Computed values

[r2SCAN+rVV10] β-Ta2N (10-10) grown on 4H SiC (11-20) (remark: this method failed a lab check: work of separation): work of separation = 3.87 J/m²
[r2SCAN+rVV10] body-centered cubic Mo (110) grown on cubic RuS2 (100) (remark: this method failed a lab check: work of separation): work of separation = 3.17 J/m²